Task: estimate the r2SCAN result for the NbCr2/AlN(0001) interface.
Answer: interfacial energy γ 2.67 J/m²

Q: What does r2SCAN give for the ZrAs/AlGaN2(10-10) interface?
A: The interfacial energy γ is 1.19 J/m².

Task: estimate the r2SCAN result for the Rh2Sb/Ge(110) interface.
Answer: interfacial energy γ -0.01 J/m²

Task: estimate the r2SCAN result for Ti5Sn3 on c-BN(001).
Answer: interfacial energy γ 2.60 J/m²

Q: What does r2SCAN give for the CoSi2/SiGe(110) interface?
A: The interfacial energy γ is 1.14 J/m².

Q: What does r2SCAN give for the ScCo/O-terminated diamond(110) interface?
A: The interfacial energy γ is -3.85 J/m².

Task: estimate the r2SCAN result for Hf2Au on AlGaAs2(001).
Answer: interfacial energy γ 0.46 J/m²

Task: estimate the r2SCAN result for Zr5Si3 on AlGaN2(0001).
Answer: interfacial energy γ 0.08 J/m²

Task: estimate the r2SCAN result for PdGa on diamond(110).
Answer: interfacial energy γ 4.55 J/m²

Task: estimate the r2SCAN result for the Rh2Si/InP(100) interface.
Answer: interfacial energy γ 0.66 J/m²

Q: What does r2SCAN give for the TiGa3/AlGaN2(000-1) interface?
A: The interfacial energy γ is 0.58 J/m².

Task: estimate the r2SCAN result for the LaPb3/H-terminated diamond(110) interface.
Answer: interfacial energy γ -0.22 J/m²

Task: estimate the r2SCAN result for the Hf2Si/4H-SiC(000-1) interface.
Answer: interfacial energy γ 1.76 J/m²

Q: What does r2SCAN give for Ti3Pd5 on ZnS(001)?
A: The interfacial energy γ is 0.17 J/m².

Task: estimate the r2SCAN result for the NiB/AlN(10-10) interface.
Answer: interfacial energy γ 1.85 J/m²

Q: What does r2SCAN give for the NiAl/InP(110) interface?
A: The interfacial energy γ is 1.23 J/m².